crystal; space group; functional; result
BNbRu; P-62m, hexagonal; DFT (r2SCAN); "spectral position of the reflectivity minimum 510 nm; R at the reflectance dip 53 %"
SnPb2CGe2; I-4m2; DFT (LDA); ΔHf 0.73 eV atom⁻¹
Ta2TiSiC4; P3m1; DFT-PBEsol; minimum optical phonon frequency ω_min at the Γ point (imaginary modes negative) 59.73 1/cm
La2Y3Pt2; C2/m; DFT (r2SCAN); volume per atom 28.7 Å³/atom